First-principles data

BaSr3Sn2 (Pmc21) (at 600 K) was studied in DFT-r2SCAN, where its median mean free path of heat-carrying phonons equals 6.9 nm, its median velocity of the phonons responsible for heat conduction equals 1.6 km s⁻¹ and its thermal-conductivity-weighted median phonon lifetime equals 3.7 ps.

Within r²SCAN+rVV10, zinc iridium telluride (ZnIr$_2$Te$_4$) (Fd-3m) (T = 600 K) is found to have a median mean free path of heat-carrying phonons of 92 nm, a median velocity of the phonons responsible for heat conduction of 2.0 km s⁻¹ and a thermal-conductivity-weighted median phonon lifetime of 39 ps.

Within DFT-r2SCAN, KZn4AsP2 (R-3m) (at 300 K) is found to have a median mean free path of heat-carrying phonons of 6.6 nm, a median velocity of the phonons responsible for heat conduction of 2.2 km s⁻¹ and a thermal-conductivity-weighted median phonon lifetime of 2.9 ps.

Within DFT-r2SCAN, SiP$_2$O$_7$ (P2$_1$/c) (T = 600 K) is found to have a median mean free path of heat-carrying phonons of 26 nm, a median velocity of the phonons responsible for heat conduction of 5.0 km s⁻¹ and a thermal-conductivity-weighted median phonon lifetime of 4.2 ps.

Within r²SCAN+rVV10, Sc2TeS2 (Immm) (at 600 K) is found to have a median mean free path of heat-carrying phonons of 9.8 nm, a median velocity of the phonons responsible for heat conduction of 2.7 km s⁻¹ and a thermal-conductivity-weighted median phonon lifetime of 3.8 ps.

δ-TaON (T = 300 K) was studied in DFT-r2SCAN, where its median mean free path of heat-carrying phonons equals 45 nm, its median velocity of the phonons responsible for heat conduction equals 2.8 km s⁻¹ and its thermal-conductivity-weighted median phonon lifetime equals 13 ps.

zinc tantalum oxide (Zn$_4$Ta$_2$O$_9$) (P-3c1) (T = 300 K) was studied in DFT-r2SCAN, where its median mean free path of heat-carrying phonons equals 20 nm, its median velocity of the phonons responsible for heat conduction equals 2.7 km s⁻¹ and its thermal-conductivity-weighted median phonon lifetime equals 6.9 ps.

Within DFT-r2SCAN, lithium gallium rhodium oxide (LiGaRh$_4$O$_8$) (F-43m) (T = 300 K) is found to have a median mean free path of heat-carrying phonons of 220 nm, a median velocity of the phonons responsible for heat conduction of 3.2 km s⁻¹ and a thermal-conductivity-weighted median phonon lifetime of 58 ps.

ScHBrCl (P63mc) (at 600 K) was studied in r²SCAN+rVV10, where its median mean free path of heat-carrying phonons equals 14 nm, its median velocity of the phonons responsible for heat conduction equals 2.9 km s⁻¹ and its thermal-conductivity-weighted median phonon lifetime equals 4.3 ps.

lanthanum nickel tin oxide (La$_2$NiSnO$_6$) (P2$_1$/c) (T = 600 K) was studied in r²SCAN+U, where its median mean free path of heat-carrying phonons equals 25 nm, its median velocity of the phonons responsible for heat conduction equals 2.9 km s⁻¹ and its thermal-conductivity-weighted median phonon lifetime equals 7.3 ps.

Within DFT-r2SCAN, MgP$_2$O$_6$ (C2/c) (T = 300 K) is found to have a median mean free path of heat-carrying phonons of 7.0 nm, a median velocity of the phonons responsible for heat conduction of 2.5 km s⁻¹ and a thermal-conductivity-weighted median phonon lifetime of 3.1 ps.

Ba2MgSi2O7 (P-421m) (at 300 K) was studied in DFT-r2SCAN, where its median mean free path of heat-carrying phonons equals 45 nm, its median velocity of the phonons responsible for heat conduction equals 2.6 km s⁻¹ and its thermal-conductivity-weighted median phonon lifetime equals 16 ps.

Within r²SCAN+rVV10, ScOCl (Pmmn) (at 600 K) is found to have a median mean free path of heat-carrying phonons of 4.7 nm, a median velocity of the phonons responsible for heat conduction of 3.4 km s⁻¹ and a thermal-conductivity-weighted median phonon lifetime of 1.5 ps.

Within DFT-r2SCAN, barium platinum arsenide (BaPt$_4$As$_6$) (C2/c) (T = 600 K) is found to have a median mean free path of heat-carrying phonons of 47 nm, a median velocity of the phonons responsible for heat conduction of 2.1 km s⁻¹ and a thermal-conductivity-weighted median phonon lifetime of 19 ps.

magnesium zinc oxide (Mg$_3$ZnO$_4$) (Cmmm) (T = 300 K) was studied in DFT-r2SCAN, where its median mean free path of heat-carrying phonons equals 67 nm, its median velocity of the phonons responsible for heat conduction equals 5.0 km s⁻¹ and its thermal-conductivity-weighted median phonon lifetime equals 11 ps.

Within DFT-r2SCAN, LiMnO4 (Cmcm) (at 300 K) is found to have a median mean free path of heat-carrying phonons of 6.3 nm, a median velocity of the phonons responsible for heat conduction of 2.4 km s⁻¹ and a thermal-conductivity-weighted median phonon lifetime of 2.7 ps.

La$_3$AgSiSe$_7$ (P6$_3$) (T = 600 K) was studied in DFT-r2SCAN, where its median mean free path of heat-carrying phonons equals 12 nm, its median velocity of the phonons responsible for heat conduction equals 2.0 km s⁻¹ and its thermal-conductivity-weighted median phonon lifetime equals 6.3 ps.

Within r²SCAN+U, zinc cobalt iron oxide (Zn$_3$CoFe$_8$O$_{16}$) (P-4m2) (T = 300 K) is found to have a median mean free path of heat-carrying phonons of 200 nm, a median velocity of the phonons responsible for heat conduction of 3.7 km s⁻¹ and a thermal-conductivity-weighted median phonon lifetime of 37 ps.

AgCrSnS4 (Imma) (at 300 K) was studied in DFT-r2SCAN, where its median mean free path of heat-carrying phonons equals 69 nm, its median velocity of the phonons responsible for heat conduction equals 2.3 km s⁻¹ and its thermal-conductivity-weighted median phonon lifetime equals 26 ps.

Within DFT-r2SCAN, CuCoGeS$_4$ (Imma) (T = 600 K) is found to have a median mean free path of heat-carrying phonons of 66 nm, a median velocity of the phonons responsible for heat conduction of 3.4 km s⁻¹ and a thermal-conductivity-weighted median phonon lifetime of 15 ps.

lanthanum yttrium scandium sulfide (La$_2$YScS$_6$) (P2$_1$/c) (T = 600 K) was studied in DFT-r2SCAN, where its median mean free path of heat-carrying phonons equals 10 nm, its median velocity of the phonons responsible for heat conduction equals 2.2 km s⁻¹ and its thermal-conductivity-weighted median phonon lifetime equals 4.4 ps.

Within DFT-r2SCAN, Ca5Ga2N4 (Cmce) (at 600 K) is found to have a median mean free path of heat-carrying phonons of 17 nm, a median velocity of the phonons responsible for heat conduction of 3.4 km s⁻¹ and a thermal-conductivity-weighted median phonon lifetime of 5.0 ps.

CoSbAsO$_6$ (P-31c) (T = 300 K) was studied in r²SCAN+U, where its median mean free path of heat-carrying phonons equals 52 nm, its median velocity of the phonons responsible for heat conduction equals 3.5 km s⁻¹ and its thermal-conductivity-weighted median phonon lifetime equals 13 ps.

Within DFT-r2SCAN, strontium hafnium oxide (Sr$_6$HfO$_8$) (Fm-3m) (T = 300 K) is found to have a median mean free path of heat-carrying phonons of 44 nm, a median velocity of the phonons responsible for heat conduction of 3.1 km s⁻¹ and a thermal-conductivity-weighted median phonon lifetime of 11 ps.